DFT results

Task: estimate the r2SCAN result for BaZn3(CO3)4 (R32, rhombohedral).
Answer: maximum electronic contribution to the Pockels coefficient 0.58 pm/V

Task: estimate the r2SCAN result for SrAl2O4 (Ama2).
Answer: maximum electronic contribution to the Pockels coefficient 0.29 pm/V